Computed values

PET-OMat-S (machine-learned potential) gives MgPb<sub>2</sub>GeSe<sub>2</sub>S<sub>2</sub> in C2, no. 5 a unit cell volume (Z = 4) of 791.1 Å³ and a volume per atom of 24.72 Å³.
MACE-MPA-0 (machine-learned potential) gives wurtzite GaSb a unit cell volume of 118.9 Å³ and a number of formula units Z of 2.
LDA predicts that Zn<sub>3</sub>CaS<sub>4</sub> in P3m1, no. 156 has a cell volume V of 165.6 Å³ and a number of atoms in the cell of 8.
r²SCAN gives GaPtPdSc in F-43m, no. 216 a unit-cell volume (16 atoms) of 255.4 Å³.
MACE-MPA-0 (machine-learned potential) gives Zn<sub>2</sub>HgMgS<sub>4</sub> in P3m1, no. 156 a conventional cell volume (8 atoms) of 180.8 Å³.
r²SCAN predicts that KRbMg2Sb2 in P4mm has a unit cell volume of 198.8 Å³ and a number of formula units Z of 1.
r²SCAN predicts that diaspore (AlO<sub>2</sub>H) has a conventional cell volume of 117.8 Å³ and a number of formula units Z of 4.
GGA-PBEsol predicts that Ga<sub>3</sub>Al<sub>2</sub>P<sub>4</sub>As in Cm, no. 8 (remark: doubtful: it relaxed to a cell whose proportions differ from the given one's by over 8%) has a unit cell volume (20 atoms) of 414.5 Å³.
r²SCAN gives Sn<sub>3</sub>Ti<sub>12</sub>Zr in Pmmm, no. 47 a unit cell volume (16 atoms) of 293.3 Å³.
r²SCAN gives zinc-blende MgSe in F-43m a volume of the conventional unit cell of 209.5 Å³ and a number of atoms in the cell of 8.
r²SCAN gives LiSbTe<sub>2</sub> in R-3m, no. 166 a volume of the conventional unit cell (hexagonal axes, Z = 3) of 342.5 Å³.
PET-OMat-S (machine-learned potential) gives GaInAsP in P1, no. 1 a unit cell volume of 400.6 Å³ and a number of formula units Z of 4.
GGA-PBEsol predicts that Ga3AsSb2 in I-4m2 has a volume of the conventional unit cell of 318.6 Å³ and a number of formula units Z of 2.
MACE-MPA-0 (machine-learned potential) gives Ta<sub>4</sub>BC in I422, no. 97 a unit-cell volume of 160.4 Å³ and a number of atoms in the cell of 12.
PET-OMat-S (machine-learned potential) predicts that NbTiHfN<sub>3</sub> in Imm2, no. 44 has a unit cell volume of 130.2 Å³, a number of atoms in the cell of 12 and a volume per atom of 10.85 Å³.
GGA-PBEsol predicts that BeGa2O4 in I-42d has a unit-cell volume (Z = 4) of 281.7 Å³.
r²SCAN predicts that Ga<sub>2</sub>PdSc<sub>2</sub> in Amm2, no. 38 has a conventional cell volume (10 atoms) of 181.0 Å³.
PET-OMat-S (machine-learned potential) predicts that KSbN2O8 in R-3 has a unit-cell volume (hexagonal axes, 36 atoms) of 443.5 Å³ and a volume per atom of 12.32 Å³.
LDA predicts that AlF<sub>3</sub> in Pm-3m, no. 221 has a unit cell volume of 45.35 Å³, a number of atoms in the cell of 4 and a volume per atom of 11.34 Å³.
r²SCAN predicts that Co<sub>3</sub>Mn in P4/mmm, no. 123 has a cell volume (4 atoms) of 46.08 Å³.
AM05 gives ZnCdMg<sub>2</sub>S<sub>4</sub> in Amm2, no. 38 a unit cell volume of 359.1 Å³ and a number of formula units Z of 2.
HSE gives HgCd<sub>4</sub>Se<sub>2</sub>Te<sub>3</sub> in R3m, no. 160 a volume of the unit cell (hexagonal axes) of 983.0 Å³ and a number of formula units Z of 3.
GGA-PBEsol predicts that AlGa<sub>2</sub>InP<sub>4</sub> in Pm, no. 6 has a volume of the conventional unit cell of 171.6 Å³ and a number of atoms in the cell of 8.
SevenNet-0 (machine-learned potential) gives geikielite (TiMgO<sub>3</sub>) in R-3, no. 148 a unit cell volume (hexagonal axes, 30 atoms) of 316.4 Å³.
PBE+D3(BJ) gives AlB3N4 in Pmm2 a unit cell volume (Z = 1) of 82.48 Å³ and a volume per atom of 10.31 Å³.
PET-MAD-S 1.6 (machine-learned potential) gives ZnPb<sub>2</sub>Mg<sub>2</sub>Se<sub>5</sub> in Imm2, no. 44 a unit-cell volume (Z = 2) of 605.9 Å³.
GGA-PBEsol predicts that Pd<sub>4</sub>PtCo<sub>4</sub>Fe<sub>3</sub> in Pmm2, no. 25 has a volume of the unit cell of 151.9 Å³ and a number of atoms in the cell of 12.
GGA-PBEsol gives Ga2AlSb3 in I-4m2 a cell volume V (12 atoms) of 346.1 Å³.
rev-vdW-DF2 predicts that SnGaSr in P6<sub>3</sub>/mmc, no. 194 has a unit cell volume (12 atoms) of 338.9 Å³.
r²SCAN+U predicts that PdCo<sub>16</sub>Sr<sub>7</sub>O<sub>32</sub> in Pm, no. 6 has a unit-cell volume (56 atoms) of 616.0 Å³ and a volume per atom of 11.00 Å³.
r²SCAN gives NiCo in P-6m2, no. 187 a unit cell volume (2 atoms) of 21.18 Å³.
rVV10 gives Hg<sub>2</sub>GePbP<sub>4</sub> in I-4, no. 82 a volume of the conventional unit cell of 415.1 Å³, a number of atoms in the cell of 16 and a volume per atom of 25.94 Å³.